Q: What does PBEsol give for hexagonal C2SiTi3 in P6_3/mmc, no. 194 (+3% (10-10) biaxial strain)?
A: The density of states within about 0.4 eV of the Fermi level is 0.326 states/eV per atom, the energy relative to the unstrained cell is 26.79 meV/atom and the mean in-plane stress, positive in tension is 11.52 GPa.

Q: What does vdW-DF-cx give for tetragonal Pt2Si3Zr in I4/mmm, no. 139?
A: The density of states within about 0.4 eV of the Fermi level is 0.343 states/eV per atom.

Task: estimate the PBEsol result for tetragonal LaPd4Sn6 in I-42m, no. 121.
Answer: density of states within about 0.4 eV of the Fermi level 0.516 states/eV per atom, shear modulus (Hill average) 19.37 GPa, Young's modulus (Hill average) 54.36 GPa, elastic constant C11 125.9 GPa, elastic constant C12 69.23 GPa and elastic constant C13 82.27 GPa

Task: estimate the HSE06 result for orthorhombic AgInTe2 (silver indium telluride) in Amm2, no. 38.
Answer: density of states within about 0.4 eV of the Fermi level 0.104 states/eV per atom

Q: What does PBEsol give for tetragonal CrMn6Mo3V2 in I4mm, no. 107 (at 1.5 GPa)?
A: The density of states within about 0.4 eV of the Fermi level is 1.079 states/eV per atom.

Task: estimate the r2SCAN result for orthorhombic Co2GeSiZr in Cmmm, no. 65 (1:1 superlattice).
Answer: density of states within about 0.4 eV of the Fermi level 0.565 states/eV per atom

Task: estimate the HSE12s result for a neutral native oxygen interstitial (O_i) in monoclinic CLa6O5 in C2/m, no. 12 (supercell of 36 atoms).
Answer: density of states within about 0.4 eV of the Fermi level 0.259 states/eV per atom

Task: estimate the r2SCAN result for orthorhombic Ba4CuPt2Sb4Zn in Imm2, no. 44.
Answer: density of states within about 0.4 eV of the Fermi level 0.206 states/eV per atom and highest zone-centre vibration of the computed cell 181.1 cm⁻¹

Q: What does PBEsol give for monoclinic C2Ge2Si3Sn in Pm, no. 6?
A: The density of states within about 0.4 eV of the Fermi level is 0.101 states/eV per atom.

Q: What does LDA give for tetragonal GaNiZr4 in P4/mcc, no. 124?
A: The density of states within about 0.4 eV of the Fermi level is 1.282 states/eV per atom.

Q: What does PBEsol give for hafnium replacing zirconium (HfZr) (14-fold site) in orthorhombic Al2SnZr5 in Fmmm, no. 69 (1 out of 20)?
A: The density of states within about 0.4 eV of the Fermi level is 1.169 states/eV per atom.

Q: What does HSE12s give for manganese replacing chromium (MnCr) in cubic Cr2Rh in Fd-3m, no. 227 (1 out of 16)?
A: The density of states within about 0.4 eV of the Fermi level is 0.481 states/eV per atom.

Task: estimate the PBEsol result for hexagonal Al4MgSr in P6/mmm, no. 191.
Answer: density of states within about 0.4 eV of the Fermi level 0.486 states/eV per atom

Q: What does HSE06 give for Si substituting for Al in Zr5AlSn3 in P63/mcm (1 in 4)?
A: The density of states within about 0.4 eV of the Fermi level is 0.506 states/eV per atom.

Q: What does PBEsol give for neutral interstitial carbon (C_i) in rhombohedral Ba8IrSr6 in R-3, no. 148 (supercell of 30 atoms)?
A: The density of states within about 0.4 eV of the Fermi level is 1.194 states/eV per atom.

Task: estimate the r²SCAN+D3(BJ)-ATM+SOC result for tin replacing aluminum (SnAl) in tetragonal Al2Sc9Zr in P4/mmm, no. 123 (1 out of 4).
Answer: density of states within about 0.4 eV of the Fermi level 1.262 states/eV per atom